DFT results

r2SCAN+rVV10 gives the KSiH₃(001) surface (space group Pnma) a surface formation energy of 0.26 J m-2.
r2SCAN+rVV10 gives the BeCdAs₄(010) surface (space group F222) (remark: may be polar) a surface formation energy of 0.83 J m-2.
r2SCAN predicts that the PbIn₈O₈(100) surface (space group Fm-3m) has a surface formation energy of 0.38 J m-2.
r2SCAN gives the ScInAl₂O₆(100) surface (space group Pmc2₁) a surface formation energy of 1.65 J m-2.